- orthorhombic AgSbSe (Pmn21): PBEsol, harmonic ω_upper/ω_lower for the first phonon band gap (PBEsol, 1 if none) 1.06, harmonic ZPVE at the GGA-PBEsol level 20.3 meV per atom, S_vib (298 K, PBEsol) 136.2 J/(mol K)
- orthorhombic Sc3SeS2 (Immm): PBEsol, harmonic ω_upper/ω_lower for the first phonon band gap (PBEsol, 1 if none) 1, harmonic ZPVE at the GGA-PBEsol level 37.8 meV per atom, S_vib (298 K, PBEsol) 176.4 J/(mol K)
- tetragonal YVO4 (I41/amd), element: V: PBEsol, harmonic ω_upper/ω_lower for the first phonon band gap (PBEsol, 1 if none) 1.55, harmonic ZPVE at the GGA-PBEsol level 71.3 meV per atom, S_vib (298 K, PBEsol) 117.6 J/(mol K), phonon band centre of the V sublattice (DFT-PBEsol) 424 cm^-1, PBEsol ⟨F⟩ of V 797 N/m, one-dimensional root mean square displacement of vanadium atoms at 0 K (PBEsol) 0.0371 Å
- monoclinic Sc3AsTe (P21/m): PBEsol, harmonic ω_upper/ω_lower for the first phonon band gap (PBEsol, 1 if none) 1, harmonic ZPVE at the GGA-PBEsol level 31.5 meV per atom, S_vib (298 K, PBEsol) 165.5 J/(mol K)
- hexagonal NaPt3Ga2 (P6/mmm), element: Na: PBEsol, harmonic ω_upper/ω_lower for the first phonon band gap (PBEsol, 1 if none) 1.31, harmonic ZPVE at the GGA-PBEsol level 24.4 meV per atom, S_vib (298 K, PBEsol) 241.8 J/(mol K), phonon band centre of the Na sublattice (DFT-PBEsol) 127 cm^-1, PBEsol ⟨F⟩ of Na 25 N/m, one-dimensional root mean square displacement of sodium atoms at 0 K (PBEsol) 0.084 Å
- tetragonal Rh4Zn3Ge (P4/mmm), element: Zn: PBEsol, harmonic ω_upper/ω_lower for the first phonon band gap (PBEsol, 1 if none) 1, harmonic ZPVE at the GGA-PBEsol level 32.2 meV per atom, S_vib (298 K, PBEsol) 252.8 J/(mol K), phonon band centre of the Zn sublattice (DFT-PBEsol) 190 cm^-1, PBEsol ⟨F⟩ of Zn 150 N/m, one-dimensional root mean square displacement of zinc atoms at 0 K (PBEsol) 0.039 Å
- rhombohedral ordered PbTe0.5Se0.5 (R-3m), element: Te: PBEsol, harmonic ω_upper/ω_lower for the first phonon band gap (PBEsol, 1 if none) 1, harmonic ZPVE at the GGA-PBEsol level 14.0 meV per atom, S_vib (298 K, PBEsol) 105.2 J/(mol K), phonon band centre of the Te sublattice (DFT-PBEsol) 87 cm^-1, PBEsol ⟨F⟩ of Te 61 N/m, one-dimensional root mean square displacement of tellurium atoms at 0 K (PBEsol) 0.0415 Å
- trigonal Fr2CsH3 (P-3m1), element: H: PBEsol, harmonic ω_upper/ω_lower for the first phonon band gap (PBEsol, 1 if none) 4.03, harmonic ZPVE at the GGA-PBEsol level 47.0 meV per atom, S_vib (298 K, PBEsol) 225.0 J/(mol K), phonon band centre of the H sublattice (DFT-PBEsol) 458 cm^-1, PBEsol ⟨F⟩ of H 13 N/m
- rhombohedral CrTiN2 (R-3m): PBEsol, harmonic ω_upper/ω_lower for the first phonon band gap (PBEsol, 1 if none) 1.21, harmonic ZPVE at the GGA-PBEsol level 70.8 meV per atom, S_vib (298 K, PBEsol) 66.0 J/(mol K), PBEsol harmonic phonon heat capacity per unit volume at 298 K 3.49 MJ/(m³·K)
- MgO: PBEsol, harmonic ω_upper/ω_lower for the first phonon band gap (PBEsol, 1 if none) 1, harmonic ZPVE at the GGA-PBEsol level 72.2 meV per atom, S_vib (298 K, PBEsol) 28.0 J/(mol K), PBEsol harmonic phonon heat capacity per unit volume at 298 K 3.30 MJ/(m³·K); vs experiment: standard entropy 6.4 cal/(mol K) (298 K, low-temperature heat capacity)
- V3Ru5CuGe (R3m), element: Ge: PBEsol, harmonic ω_upper/ω_lower for the first phonon band gap (PBEsol, 1 if none) 1, harmonic ZPVE at the GGA-PBEsol level 36.2 meV per atom, S_vib (298 K, PBEsol) 289 J/(mol K), phonon band centre of the Ge sublattice (DFT-PBEsol) 202 cm^-1, PBEsol ⟨F⟩ of Ge 191 N/m, one-dimensional root mean square displacement of germanium atoms at 0 K (PBEsol) 0.0361 Å